Q: What does r²SCAN with HSE06 band edges give for the V_Zn defect in cubic Zn₄P₆N₁₂S in I-43m?
A: The transition level above valence band (-1/-2) is 1.95 eV and the transition level below conduction band (-1/-2) is 3.88 eV.

Task: estimate the HSE06 result for F on O's site in Sn3O4 in P42/mbc (site 8g at 0.33 0.83 0.25).
Answer: transition level above valence band (+1/-1) 1.71 eV and transition level below conduction band (+1/-1) 0.64 eV

Q: What does r²SCAN with HSE06 band edges give for the V_Ge defect in tetragonal Ca₄GeP₄ in P4₂/nmc (remark: further charges may be stable)?
A: The transition level above valence band (+2/0) is 0.67 eV and the transition level below conduction band (+2/0) is 0.14 eV.

Q: What does r²SCAN with HSE06 band edges give for the Mg_Al defect in monoclinic CaAl₂SiO₆ in Cc (Wyckoff position 4a (0.01, 0.41, 0.52))?
A: The transition level above valence band (0/-1) is 1.26 eV and the transition level below conduction band (0/-1) is 5.39 eV.

Task: estimate the HSE06 result for the F_S defect in orthorhombic Cd₄OS₃ in Pmn2₁ (4b site (0.25, 0.33, 0.11)).
Answer: transition level above valence band (+1/0) 1.75 eV and transition level below conduction band (+1/0) 0.02 eV

Task: estimate the DD-RSH-CAM result for the Sᵢ defect in orthorhombic silver copper sulfide AgCuS in Cmcm (remark: further charges may be stable).
Answer: transition level above valence band (0/-2) 1.18 eV and transition level below conduction band (0/-2) 0.01 eV

Task: estimate the HSE06 result for the Si_As defect in tetragonal magnesium arsenide MgAs₄ in P4₁2₁2 (8b site (0.07, 0.68, 0.8)).
Answer: transition level above valence band (+1/0) 0.26 eV, transition level below conduction band (+1/0) 1.21 eV, transition level above valence band (0/-1) 0.33 eV and transition level below conduction band (0/-1) 1.14 eV

Q: What does r²SCAN+rVV10 with HSE06 band edges give for the Sn_S defect in orthorhombic barium tin sulfide BaSnS₃ in Pnma (4c position, (x, y, z) = (0.47, 0.25, 0.1))?
A: The transition level above valence band (+4/+2) is 0.65 eV, the transition level below conduction band (+4/+2) is 1.04 eV, the transition level above valence band (0/-1) is 1.48 eV, the transition level below conduction band (0/-1) is 0.20 eV, the transition level above valence band (-1/-2) is 1.62 eV and the transition level below conduction band (-1/-2) is 0.06 eV.

Q: What does r²SCAN with HSE06 band edges give for the S_Cl defect in monoclinic ErMoO₄Cl in C2/m (remark: 4f levels left out)?
A: The transition level above valence band (0/-1) is 2.48 eV and the transition level below conduction band (0/-1) is 1.27 eV.

Task: estimate the r²SCAN+rVV10 with HSE06 band edges result for the Se_P defect in tetragonal AgIn₃P₂Se₂ in P-4m2.
Answer: transition level above valence band (+1/0) 0.93 eV and transition level below conduction band (+1/0) 0.01 eV

Q: What does r²SCAN+rVV10 with HSE06 band edges give for the Pm_Au defect in orthorhombic gold aluminum telluride AuAlTe₂ in Ibam (remark: further charges may be stable; 4f levels left out)?
A: The transition level above valence band (+2/+1) is 0.85 eV and the transition level below conduction band (+2/+1) is 0.55 eV.

Q: What does HSE06 give for the V_O defect in monoclinic calcium aluminum oxide Ca₁₁Al₁₄O₃₂ in C2 (4c position, (x, y, z) = (0.22, 0.3, 0.63)) (remark: further charges may be stable)?
A: The transition level above valence band (+2/+1) is 2.56 eV, the transition level below conduction band (+2/+1) is 2.34 eV, the transition level above valence band (+1/0) is 3.21 eV and the transition level below conduction band (+1/0) is 1.69 eV.

Task: estimate the r²SCAN with HSE06 band edges result for S on N's site in Ti3O3N2 in Cmcm (remark: further charges may be stable).
Answer: transition level above valence band (+1/0) 2.72 eV and transition level below conduction band (+1/0) 0.01 eV

Q: What does HSE06 give for Mo on Al's site in amorphous HfAl2O5 (mean over sites) (remark: this method failed its lab check; a learned potential made the glass)?
A: The transition level above valence band (0/-1) is 4.31 eV and the transition level below conduction band (0/-1) is 1.42 eV.

Task: estimate the r²SCAN with HSE06 band edges result for the C_O defect in triclinic NaPO₃ in P-1 (lattice site 2i, frac. coords [0.13, 0.91, 0.24]).
Answer: transition level above valence band (+2/0) 2.24 eV, transition level below conduction band (+2/0) 4.96 eV, transition level above valence band (0/-1) 3.77 eV, transition level below conduction band (0/-1) 3.44 eV, transition level above valence band (-1/-2) 5.57 eV and transition level below conduction band (-1/-2) 1.63 eV

Q: What does PBE0 give for the (Ti_Hf–V_O) defect complex in tetragonal HfSiO₄ in I4₁/amd (remark: some electrons of Ti_Hf–v_O(-3) may be the host's own)?
A: The transition level above valence band (-2/-3) is 7.35 eV.

Q: What does r²SCAN+rVV10 with HSE06 band edges give for the Sr_Ag defect in orthorhombic rubidium silver niobium sulfide Rb₂AgNbS₄ in Fddd (remark: further charges may be stable)?
A: The transition level above valence band (+1/0) is 2.26 eV and the transition level below conduction band (+1/0) is 0.87 eV.

Q: What does r²SCAN with HSE06 band edges give for In vacancy in orthorhombic LaInO3 in Pnma?
A: The transition level above valence band (+3/+2) is 0.46 eV, the transition level below conduction band (+3/+2) is 3.85 eV, the transition level above valence band (+2/+1) is 0.67 eV, the transition level below conduction band (+2/+1) is 3.63 eV, the transition level above valence band (+1/-2) is 1.13 eV and the transition level below conduction band (+1/-2) is 3.17 eV.

Task: estimate the PBE0 result for the (Si_Sc–Zr_Sc) defect complex in C-type Sc₂O₃.
Answer: transition level above valence band (+2/+1) 5.14 eV, transition level above valence band (+1/0) 5.14 eV, transition level above valence band (0/-1) 5.73 eV and transition level above valence band (-1/-2) 5.81 eV

Task: estimate the r²SCAN with HSE06 band edges result for the Snᵢ defect in orthorhombic SnGeO₄ in Cmmm (remark: further charges may be stable).
Answer: transition level above valence band (+4/+2) 2.52 eV, transition level below conduction band (+4/+2) 0.45 eV, transition level above valence band (+2/+1) 2.89 eV, transition level below conduction band (+2/+1) 0.08 eV, transition level above valence band (+1/0) 2.95 eV and transition level below conduction band (+1/0) 0.02 eV

Q: What does HSE06 give for the Li_Ca defect in rhombohedral SrCaNF in R3m (remark: further charges may be stable)?
A: The transition level above valence band (0/-1) is 0.63 eV and the transition level below conduction band (0/-1) is 2.22 eV.

Task: estimate the HSE06 result for C on O's site in AgIn(SO4)2 in C2/m (site 4i at 0.25 0 0.44) (remark: further charges may be stable).
Answer: transition level above valence band (+2/0) 1.53 eV, transition level below conduction band (+2/0) 2.78 eV, transition level above valence band (0/-1) 3.17 eV, transition level below conduction band (0/-1) 1.14 eV, transition level above valence band (-1/-2) 3.23 eV and transition level below conduction band (-1/-2) 1.08 eV

Task: estimate the r²SCAN with HSE06 band edges result for the K_Ba defect in tetragonal BaSrAg₂Te₂F₂ in P4mm.
Answer: transition level above valence band (0/-1) 0.07 eV and transition level below conduction band (0/-1) 2.22 eV

Q: What does r²SCAN+rVV10 with HSE06 band edges give for the F_S defect in trigonal Pd₃P₂S₈ in P-3m1 (Wyckoff position 2d (1/3, 2/3, 0.6))?
A: The transition level above valence band (+1/-1) is 1.88 eV and the transition level below conduction band (+1/-1) is 0.72 eV.